DFT results

Calculations on cobalt orthosilicate (Fddd) with DFT-r2SCAN yield a volume of the unit cell of 576.2 Å³ and a number of formula units Z of 8. Calculations on Co$_3$Fe$_2$Sn (P-3m1) with DFT-HSE06 yield a unit cell volume (Z = 1) of 77.53 Å³ and a volume per atom of 12.92 Å³. Calculations on diamond (carbon) with LAK yield a unit cell volume of 45.82 Å³ and a number of atoms in the cell of 8. With SG4, we obtain for BaMoO$_8$Tl$_2$W (R3m) a unit cell volume (hexagonal axes) of 698.4 Å³ and a number of atoms in the cell of 39. With PET-MAD-S 1.6+D3(BJ) (machine-learned potential), we obtain for Cd$_5$HgSe$_3$Te$_3$ (P3m1) a unit cell volume of 378.4 Å³, a number of atoms in the cell of 12 and a volume per atom of 31.53 Å³. Calculations on O$_7$Pb$_3$Zr$_2$ (I4/mmm) with DFT-r2SCAN yield a unit-cell volume of 363.5 Å³ and a number of atoms in the cell of 24. Calculations on Te$_6$ThZr (Pm) with r2SCAN+rVV10 yield a volume of the conventional unit cell (8 atoms) of 263.3 Å³ and a volume per atom of 32.91 Å³. With r2SCAN+rVV10, we obtain for Cu$_4$LaOP (P-3m1) a unit-cell volume of 199.5 Å³ and a number of formula units Z of 2. Calculations on ordered InP$_{0.4}$As$_{0.6}$ (R3m) with DFT-r2SCAN yield a cell volume (hexagonal axes) of 821.3 Å³ and a number of atoms in the cell of 30. Calculations on trinickel boride (Pnma) with DFT-r2SCAN yield a conventional cell volume of 146.4 Å³, a number of atoms in the cell of 16 and a volume per atom of 9.150 Å³. Calculations on MoV (Cmmm) with DFT-PBEsol yield a conventional cell volume (Z = 2) of 56.37 Å³. With DFT-PBEsol, we obtain for Cu$_3$Na$_3$S$_6$Sb$_2$Se$_2$ (P1) a volume of the unit cell (Z = 1) of 376.5 Å³ and a volume per atom of 23.53 Å³. Calculations on Ga$_2$Pt$_2$SnY$_2$ (P1) with PET-MAD-S 1.6 (machine-learned potential) yield a volume of the conventional unit cell (Z = 2) of 281.0 Å³. Calculations on TiV5C6 (C2/m) with DFT-r2SCAN yield a cell volume of 217.9 Å³ and a number of atoms in the cell of 24. With r2SCAN+rVV10, we obtain for YOF (P-3m1) a unit cell volume of 397.2 Å³ and a number of atoms in the cell of 30. Calculations on ordered CsSr$_{0.5}$Ca$_{0.5}$Br$_3$ (P2$_1$/c) with r2SCAN+rVV10 yield a volume of the unit cell (20 atoms) of 758.4 Å³ and a volume per atom of 37.92 Å³. With MS-PBEl, we obtain for Au$_2$BaCdGa (I-4m2) a conventional cell volume of 246.0 Å³ and a number of formula units Z of 2. Calculations on Si$_2$Sn (P-3m1) with DFT-PBEsol yield a unit cell volume of 143.1 Å³ and a number of atoms in the cell of 6. With SevenNet-l3i5 (machine-learned potential), we obtain for InN$_4$Sc$_3$ (Pmmn) a volume of the unit cell of 223.4 Å³ and a number of formula units Z of 2. Calculations on AlBSe$_4$Zn (I-4) with DFT-r2SCAN yield a unit cell volume (Z = 2) of 307.6 Å³. With DFT-PBE, we obtain for manganese metagermanate (R3c) a unit cell volume (hexagonal axes, Z = 6) of 310.7 Å³. With r2SCAN+rVV10, we obtain for AuCs$_2$Ge$_4$Rb (Pmn2$_1$) a unit-cell volume of 550.1 Å³, a number of formula units Z of 2 and a volume per atom of 34.38 Å³. Calculations on AgMg2GaSe4 (Pmn21) with PET-MAD-S 1.6 (machine-learned potential) yield a cell volume V of 410.8 Å³ and a number of formula units Z of 2. Calculations on Zr8Mn (I4/mmm) with DFT-r2SCAN yield a cell volume V of 405.2 Å³, a number of formula units Z of 2 and a volume per atom of 22.51 Å³. Calculations on InGaNAs (Pmc21) with r2SCAN+D4 yield a conventional cell volume (Z = 2) of 147.8 Å³. Calculations on Cu$_3$Ga$_5$Nd$_2$ (P-4m2) with DFT-r2SCAN yield a conventional cell volume (10 atoms) of 180.4 Å³ and a volume per atom of 18.04 Å³. Calculations on Br$_2$Cs$_2$HgO (C2/m) with r2SCAN+rVV10 yield a unit cell volume of 786.7 Å³ and a number of formula units Z of 4. Calculations on In$_2$N$_7$Sc$_3$Y$_2$ (R3m) with DFT-PBEsol yield a conventional cell volume (hexagonal axes) of 523.2 Å³ and a number of formula units Z of 3. Calculations on silver hydride (P6$_3$mc) with DFT-PBEsol yield a unit cell volume of 43.39 Å³ and a number of formula units Z of 2. Calculations on CsFI$_2$ (P4/mmm) with DFT (LDA) yield a cell volume V of 141.3 Å³, a number of atoms in the cell of 4 and a volume per atom of 35.33 Å³. Calculations on Ca$_{11}$Ge$_2$Li$_2$Mg$_{21}$O$_{36}$ (P3m1) with PBE0 yield a unit-cell volume (Z = 1) of 774.7 Å³. Calculations on MgSe$_2$Zn (P3m1) with DFT-PBEsol yield a unit cell volume of 96.90 Å³ and a number of formula units Z of 1.